Simulation summary

- Fe3Co4Ge2 (P-3m1), (11-20) surface: DFT-r2SCAN surface formation energy 2.0 J m⁻²
- (210) Cs2CaCdF6 surface (Fm-3m): DFT-r2SCAN surface formation energy 0.6 J m⁻²
- (110) Sc5Ag4Al surface (P4/mmm), 4.8 Å film: DFT (LDA) (remark: doubtful: it includes the strain energy of another functional's geometry) surface formation energy 1.4 J m⁻²
- (11-23) Ag2ZrTeO6 surface (R-3): DFT-r2SCAN surface formation energy 1.1 J m⁻²